Simulation summary

When oxygen at an interstitial site in magnesium mercury telluride (MgHg2Te3) in Cc is calculated with r²SCAN+rVV10, the binding energy of one added O atom is 1.50 eV, the volume that one added O atom takes up is 1.5 Å³ and the change of the cell's net moment with one O atom added is 0.00 μB.